Simulation summary

Q: What does DFT-r2SCAN give for GaRbO2 (space group Pbca)?
A: The conventional cell volume (64 atoms) is 1037 Å³.

Task: estimate the rev-vdW-DF2 result for SbTeSe4 (space group P2/m).
Answer: unit-cell volume (Z = 1) 161.3 Å³